Simulation summary

We ran AMSET without the carriers' screening of phonons (r2SCAN's bands fitted to HSE06's, with spin-orbit coupling) on orthorhombic Al2ZnGeN4 [Pmn2_1, no. 31] (temperature: 900, bands: hse06, carriers: electrons, doping: 19) and found that its μ_e (AMSET, 900 K) is 43 cm²/(V s), its second-best-axis μ_n at 900 K computed with AMSET is 43 cm²/(V s), its POP share of the total electron scattering rate at 900 K (pure crystal) is 95 %, its intrinsic electron–polar-phonon scattering rate at 900 K is 130.5 per ps, its μ_e (n = 10¹⁹ cm⁻³, 900 K, AMSET) is 32 cm²/(V s) and its electrical conductivity at an electron concentration of 10¹⁹ cm⁻³ and 900 K (AMSET) is 51 S/cm.
When SiTe2 [Fdd2] (temperature: 900, bands: hse06, carriers: electrons, doping: 19) is calculated with AMSET without the carriers' screening of phonons (r2SCAN's bands fitted to HSE06's, with spin-orbit coupling), the μ_e (AMSET, 900 K) is 8 cm²/(V s), the second-best-axis μ_n at 900 K computed with AMSET is 9 cm²/(V s), the POP share of the total electron scattering rate at 900 K (pure crystal) is 92 %, the intrinsic electron–polar-phonon scattering rate at 900 K is 153.4 per ps, the μ_e (n = 10¹⁹ cm⁻³, 900 K, AMSET) is 7 cm²/(V s) and the electrical conductivity at an electron concentration of 10¹⁹ cm⁻³ and 900 K (AMSET) is 11 S/cm.